Computed values

compound, symmetry, functional, net moment [μB/atom]
orthorhombic SrFe2O4, #36, DFT (r2SCAN), 0.00
orthorhombic K2CuSb, #63, r²SCAN+rVV10, 0.00
tetragonal ZrTiAg, #107, DFT (r2SCAN), 0.00
PbNb2O6, P21/c, DFT (r2SCAN), 0.00